Computed values

Ti2NbB4 in Imm2
functional: r²SCAN
magnetic moment: 0.00 μB per formula unit

InCsBr2 in #25
functional: r2SCAN+rVV10
magnetic moment: 0.00 μB per formula unit

In2MnZnF6 in Fm-3m
functional: N12
remark: other calculations of this phase find no net moment
magnetic moment: 5.0 μB per formula unit

Ga2Np in #227
functional: HSE
remark: another spin order may be lower
magnetic moment: 4.20 μB per formula unit

HfSe2S in #11
functional: r2SCAN+rVV10
magnetic moment: 0.00 μB per formula unit

Mo2RuCo3 in R-3m
functional: WC
remark: another spin order may be lower
magnetic moment: 3.05 μB per formula unit

ReUB4 in #55
functional: r²SCAN
magnetic moment: 0.00 μB per formula unit

Ag2MgSnSe2S2 in C2
functional: r2SCAN+rVV10
magnetic moment: 0.00 μB per formula unit

PbAgSbS3 in #14
functional: r²SCAN
magnetic moment: 0.00 μB per formula unit

Nd2BiO2 in I4/mmm
functional: PBEsol+SOC
remark: other calculations of this phase find no net moment
magnetic moment: 6.01 μB per formula unit

PdMnO4 in #2
functional: optB88-vdW
magnetic moment: 0.00 μB per formula unit

Al3Mn in #221
functional: r²SCAN
magnetic moment: 0.00 μB per formula unit

HgF2 in #129
functional: vdW-DF-cx
magnetic moment: 0.00 μB per formula unit

Fe2Pb3Te2O12 in #9
functional: r2SCAN+U
magnetic moment: 0.00 μB per formula unit

Os4Sc11 in #225
functional: r²SCAN
magnetic moment: 0.00 μB per formula unit

AlCu4Ni2 in #160
functional: GGA-PBEsol
magnetic moment: 0.31 μB per formula unit